film of C2/m CuAl(101̄) on Pmc2₁ AlGaN₂(010) [wurtzite (10-10)] by r²SCAN+rVV10 with HSE06 band edges (remark: this method failed a lab check: a barrier's change between two metals on one substrate) → electron barrier 1.99 eV, hole barrier 2.40 eV